Simulation summary

Compound; Space group; Case; Method; Remark; Result
SnTaTe2; P63/mmc; -; r²SCAN+rVV10; -; "mean Bader charge (Sn) 0.23 e; mean Bader charge (Ta) 1.19 e; mean Bader charge (Te) -0.71 e"
RbK₂SnSb₃; Cm, no. 8; -; HISS+SOC; -; theoretical band gap 0.25 eV
RhGa₂Al; Cmcm, no. 63; -; r2SCAN; -; formation energy -0.52 eV/atom
BaGaSb; P3m1, no. 156; -; r²SCAN+rVV10; -; "mean phonon frequency (Ba) 85 cm-1; mean phonon frequency (Ga) 135 cm-1; mean phonon frequency (Sb) 99 cm-1"
V₃O₆(AsO₄); P-4m2, no. 115; -; r²SCAN, with a core hole; -; "mean O 1s binding energy with a core hole 528.68 eV; range of the O 1s binding energies over the sites 0.91 eV"
La₂WO₆; P2₁2₁2₁, no. 19; at 300 K; r2SCAN; -; "lattice thermal conductivity within one 100 nm grain (a) 1.7 W/(m K); lattice thermal conductivity within one 100 nm grain (b) 1.7 W/(m K); lattice thermal conductivity within one 100 nm grain (c) 1.7 W/(m K)"
BaCa2Pd; Cmcm; -; r2SCAN; -; resistivity times mean free path along worst axis 45.1 ×10⁻¹⁶ Ω m²
Cu₃Co₃Te₂O₁₂; I2₁3, no. 199; -; r²SCAN+U; -; formation energy -1.13 eV/atom
HfNi4Hg; F-43m; -; HSE06; -; formation energy -0.26 eV/atom
K₃Na₂TlCl₆; C2/m, no. 12; -; r²SCAN with spin–orbit coupling; -; "valence spin splitting 0.00 meV; valence spin splitting coefficient α 0.00 eV Å; conduction spin splitting 0.00 meV; conduction spin splitting coefficient α 0.00 eV Å"
In₁₂Ga₄P₄As₁₁Te; P3m1, no. 156; -; SG4; -; theoretical gap between filled and empty levels 0.000 eV
NpOI; P4/nmm, no. 129; -; r²SCAN+rVV10; -; "mean Bader charge (Np) 2.02 e; mean Bader charge (O) -1.35 e; mean Bader charge (I) -0.68 e"
AgAuTe; F-43m, no. 216; -; r2SCAN; -; "electrons per atom (filled shells, Te 5p) 4.5; band centre from the Fermi level (filled shells, Te 5p) -3.57 eV"
Na2Tl2CoF6; C2/m; -; r²SCAN+U; -; net magnetic moment 0.27 μB/atom
Zr₄NbZn₅; P4/mmm, no. 123; -; r2SCAN; -; net magnetic moment 0.00 μB/atom
orthorhombic BaTiO₃; -; O 1s XPS peak, reference: IrO2, in space group 136; r2SCAN; -; "binding energy from the valence band top 527.64 eV; binding energy shift -2.36 eV; initial state part of the shift -3.47 eV; screening part of the shift 1.11 eV"
CsBS₂; Immm, no. 71; -; r2SCAN; -; net magnetic moment 0.00 μB/atom
BaZnInGa₂; Imm2, no. 44; -; r2SCAN; -; "reflectance (450 nm) 59 %; reflectance (550 nm) 55 %; reflectance (633 nm) 59 %; reflectance (650 nm) 60 %"
AgAlSeS; Cc, no. 9; -; r2SCAN; -; "hole mass (harmonic mean over directions) 0.624 m_e; highest zone-centre vibration of the computed cell 433.3 cm⁻¹"
VNbO₄; Cmm2, no. 35; spins parallel; PBEsol; -; volume 10.8 Å³/atom
NaF(100) (Fm-3m) deposited on HgI₂(001) (P4₂/nmc); -; -; r²SCAN+rVV10; -; "work of separation 0.159 J/m²; shortest distance across 3.35 Å; interface dipole -0.334 eV"
HfPdAgZn; F-43m, no. 216; -; r2SCAN; -; states at Fermi level with spin-orbit coupling 0.55 per eV per atom
Ag₇Ga; Fm-3m, no. 225; -; r2SCAN; -; "states at the Fermi level per eV per atom of its element (Ag 4d) 0.039; states at the Fermi level per eV per atom of its element (Ga 4s) 0.085; states at the Fermi level per eV per atom of its element (Ga 4p) 0.48"
Sr₂PdScO₆; P2₁/c, no. 14; -; r2SCAN; -; "plasma frequency 1.52 eV; rms Fermi velocity 1.62 ×10⁵ m/s; resistivity times mean free path 36.4 ×10⁻¹⁶ Ω m²; lowest plasma frequency 1.46 eV; highest plasma frequency 1.56 eV; resistivity times mean free path along best axis 34.6 ×10⁻¹⁶ Ω m²"
Fr₂KCmF₆; I4/m, no. 87; -; r2SCAN; -; volume 22.6 Å³/atom
W(100) (Pm-3n) deposited on KAlF₄(001) (P4/mbm); -; -; r²SCAN+rVV10; this method failed a lab check: work of separation; work of separation 0.48 J/m²
Sn₂Bi₂Te₅; Cm, no. 8; -; SevenNet-l3i5 (machine-learned potential); -; volume 36.3 Å³/atom
Mg₄Au₂In₅; P2/m, no. 10; -; r2SCAN; -; "width of hyperbolic range 0.00 eV; mean interband ε2 from 800 to 2500 nm 75"
RbK3Lu3HfO7N; Pmn21; (010) surface; r²SCAN+rVV10; -; "surface semilocal ionisation energy 1.15 eV; surface semilocal electron affinity -2.12 eV"
A15 Nb₃Te; -; at 600 K; r2SCAN; -; "median free path (heat carriers) 15 nm; median speed (heat carriers) 2.2 km/s; median lifetime (heat carriers) 7.5 ps"
MgBi₂; Cmcm, no. 63; -; r²SCAN+rVV10; -; "layer work function 4.17 eV; layer thickness between outermost nuclei 6.54 Å; layer spacing in the crystal 8.78 Å; shortest contact between layers 3.58 Å"
RbSbB₂O₆; Pmn2₁, no. 31; -; r2SCAN; -; distance to the next valence band 0.00 eV